When PtZnAg2 [No. 187] is calculated with DFT (r2SCAN), the resistivity from phonons at 300 K (in the basal plane) is 4.771 μΩ cm, the resistivity from phonons at 300 K (along c) is 8.937 μΩ cm, the electron-phonon coupling constant λ is 0.257 and the electrons' mean free path at 300 K is 18.58 nm.
When MgTiPdIn [No. 99] (on the lattice of MgTiCuIn) is calculated with DFT (PBEsol), the resistivity from phonons at 300 K (in the basal plane) is 48.83 μΩ cm, the resistivity from phonons at 300 K (along c) is 36.83 μΩ cm, the electron-phonon coupling constant λ is 0.799 and the electrons' mean free path at 300 K is 4.094 nm.
We ran DFT (PBEsol) on Ta2PtAl3 [No. 166] (on the lattice of Ta2CoAl3) and found that its resistivity from phonons at 300 K (in the basal plane) is 18.08 μΩ cm, its resistivity from phonons at 300 K (along c) is 12.07 μΩ cm, its electron-phonon coupling constant λ is 0.213 and its electrons' mean free path at 300 K is 10.43 nm.
We ran DFT (r2SCAN) on Ta4Nb5 [No. 164] and found that its resistivity from phonons at 300 K (in the basal plane) is 23.65 μΩ cm, its resistivity from phonons at 300 K (along c) is 23.82 μΩ cm, its electron-phonon coupling constant λ is 1.231 and its electrons' mean free path at 300 K is 2.373 nm.
When BaAg5 [No. 191] is calculated with DFT (PBEsol), the resistivity from phonons at 300 K (in the basal plane) is 34.80 μΩ cm, the resistivity from phonons at 300 K (along c) is 11.79 μΩ cm, the electron-phonon coupling constant λ is 0.445 and the electrons' mean free path at 300 K is 7.431 nm.
We ran DFT (r2SCAN) on Ta2GeSi3 [P4/nmm] and found that its resistivity from phonons at 300 K (in the basal plane) is 9.412 μΩ cm, its resistivity from phonons at 300 K (along c) is 13.58 μΩ cm, its electron-phonon coupling constant λ is 0.295 and its electrons' mean free path at 300 K is 13.32 nm. As measured, TaGe0.5Si1.5 (alloy, P6222) has a resistivity of 73 μΩ cm (298 K).